{"formula": "orthorhombic Pt₂HfSi", "sg": "Pnma", "xc": "r2SCAN", "conventional cell volume (16 atoms) [Å³]": 255.2, "volume per atom [Å³]": 15.95}
{"formula": "delta-MoN", "sg": "P63mc", "xc": "r2SCAN", "conventional cell volume (Z = 8) [Å³]": 160.6}
{"formula": "tetragonal ScNiNS", "sg": "P4/mmm", "xc": "PBEsol", "conventional cell volume (Z = 1) [Å³]": 50.27, "volume per atom [Å³]": 12.57}
{"formula": "MoSi2C3", "sg": "Imm2", "xc": "PBE", "volume of the conventional unit cell (12 atoms) [Å³]": 136.0}
{"formula": "tetragonal SnSiO₄", "sg": "P-42₁m", "xc": "PBEsol", "cell volume [Å³]": 119.1, "number of formula units Z": 2}
{"formula": "orthorhombic Cu₂SiSe₃", "sg": "Imm2", "xc": "HISS", "cell volume (12 atoms) [Å³]": 249.7}
{"formula": "monoclinic RuPdPt₂Ge₄", "sg": "Pm", "xc": "SevenNet-0 (machine-learned potential)", "unit cell volume [Å³]": 132.3, "number of formula units Z": 1}
{"formula": "MgCd3Zn2Te4S2", "sg": "Cm", "xc": "r2SCAN", "unit cell volume (24 atoms) [Å³]": 698.2}